Ta3NbRh4In2 (Amm2)
functional: optPBE-vdW
unit cell volume: 348.2 Å³
number of formula units Z: 2

ReAlPb (I4mm)
functional: DFT-LDA
unit cell volume: 103.6 Å³
number of formula units Z: 2

LuMgFeO4 (R3m)
functional: r²SCAN+U
unit cell volume (hexagonal axes): 253.9 Å³
number of atoms in the cell: 21

Cd₂Mg₂SeTe₃ (R3m, No. 160)
functional: optB86b-vdW
unit cell volume (hexagonal axes): 782.9 Å³
number of atoms in the cell: 24